Calculated properties

At the DFT (r2SCAN) level, ordered Mg0.5Cd0.25Zn0.25S (I-42m) (carriers: holes, per-atom: 0.1) shows a superconducting temperature with 0.1 holes per atom in r2SCAN of 0.0 K, a superconducting temperature by anisotropic theory with 0.1 holes per atom in r2SCAN of 0.0 K, an electron-phonon coupling λ with 0.1 holes per atom in r2SCAN of 0.32 and a logarithmic mean energy of the phonons that couple with 0.1 holes per atom in r2SCAN of 10.9 meV.